{"compound": "amorphous SiTaON (27.4 at.% Si, 5.6 at.% Ta, 63.7 at.% O and 3.4 at.% N)", "method": "a learned potential", "density [g/cm^3]": 3.086, "number density [atoms/nm³]": 65.247, "mean cationic coordination number": 4.159}
{"compound": "Zr4AlC2As", "space_group": "P-6m2", "method": "r2SCAN meta-GGA", "density [g/cm^3]": 6.007, "average nearest-neighbor distance ⟨d_NN⟩ [Å]": 2.473, "a [Å]": 3.398, "c [Å]": 13.57, "mean distance d_avg of the 12 nearest atoms from the Al site [Å]": 3.223}
{"compound": "SrAg2SiS4", "space_group": "I-42m", "experiment": "density 4.379 g/cm³ (tetragonal, X-ray density)", "method": "r2SCAN meta-GGA", "density [g/cm^3]": 4.35, "ΔE vs. competing phases [meV/atom]": -13, "cohesive energy E_c [eV/atom]": 4.01}
{"compound": "FeF3", "space_group": "P6322", "experiment": "FeF3 (D0_12, R-3c): density 3.52 g/cm³", "method": "r2SCAN+U", "density [g/cm^3]": 3.98}
{"compound": "Cs8H3O", "space_group": "R-3m", "method": "r2SCAN+rVV10", "density [g/cm^3]": 3.04, "ΔE vs. competing phases [meV/atom]": 30, "cohesive energy E_c [eV/atom]": 1.78}
{"compound": "Mn2RhTi2S8", "space_group": "C2/m", "method": "r2SCAN meta-GGA", "density [g/cm^3]": 3.97, "cohesive energy E_c [eV/atom]": 4.57}
{"compound": "La2Pd17", "space_group": "R-3m", "method": "r2SCAN meta-GGA", "density [g/cm^3]": 10.66, "ΔE vs. competing phases [meV/atom]": 10, "cohesive energy E_c [eV/atom]": 4.45, "density of states at the Fermi level [per eV per atom]": 1.17}
{"compound": "GdScCu4", "space_group": "P21/m", "method": "DFT (PBEsol)", "density [g/cm^3]": 7.800, "average nearest-neighbor distance ⟨d_NN⟩ [Å]": 2.544, "a [Å]": 7.123, "b-axis lattice constant [Å]": 6.497, "c [Å]": 8.399, "angle between the a and c axes of the conventional cell [degrees]": 90.19}
{"compound": "Zr5Al2AsN", "space_group": "C2/c", "method": "r2SCAN meta-GGA", "density [g/cm^3]": 6.16, "cohesive energy E_c [eV/atom]": 5.83, "density of states at the Fermi level [per eV per atom]": 0.483}
{"compound": "Sr7Mn7O20", "space_group": "P2/m", "method": "r2SCAN+U", "density [g/cm^3]": 5.61, "ΔE vs. competing phases [meV/atom]": 23}
{"compound": "BaFe2O4", "space_group": "I41/a", "experiment": "BaFe2O4 (hexagonal, P63/mmc): density 4.78 g/cm³ (298 K, X-ray)", "method": "r2SCAN meta-GGA", "density [g/cm^3]": 5.46, "ΔE vs. competing phases [meV/atom]": 210, "cohesive energy E_c [eV/atom]": 5.22}
{"compound": "W3O4Se2", "space_group": "P63/m", "method": "r2SCAN+rVV10", "density [g/cm^3]": 9.28, "cohesive energy E_c [eV/atom]": 6.24}
{"compound": "CaZr2Pt3", "space_group": "P4/mmm", "method": "r2SCAN meta-GGA", "density [g/cm^3]": 11.12, "average nearest-neighbor distance ⟨d_NN⟩ [Å]": 2.868, "a [Å]": 3.408, "c [Å]": 10.38, "mean distance d_avg of the 8 nearest atoms from the Zr site [Å]": 2.845}
{"compound": "Cd8SbAsP2I4", "space_group": "C2", "method": "r2SCAN+rVV10", "density [g/cm^3]": 4.92, "ΔE vs. competing phases [meV/atom]": 47, "cohesive energy E_c [eV/atom]": 2.14}
{"compound": "Y3InC2", "space_group": "Pmmn", "method": "r2SCAN meta-GGA", "density [g/cm^3]": 5.29, "ΔE vs. competing phases [meV/atom]": 160, "cohesive energy E_c [eV/atom]": 5.44, "density of states at the Fermi level [per eV per atom]": 0.35}
{"compound": "LaAgOTe", "space_group": "P4/nmm", "method": "r2SCAN+rVV10", "density [g/cm^3]": 7.38, "ΔE vs. competing phases [meV/atom]": -14, "cohesive energy E_c [eV/atom]": 5.32}